Computed values

Crystal & Space group & Theory & Average Sn Bader charge [e] & Average Ge Bader charge [e] \\
\hline
SnGe$_{3}$ & #115 & r²SCAN & 0.34 & -0.11 \\